First-principles data

GeC [P2/m] by PBEsol (remark: doubtful: it relaxed to a cell whose proportions differ from the given one's by over 8%) => conventional cell volume 65.21 Å³, number of atoms in the cell 4, volume per atom 16.30 Å³
ScBr2I [P63/mmc] by PBEsol => conventional cell volume 246.0 Å³, number of atoms in the cell 8, volume per atom 30.75 Å³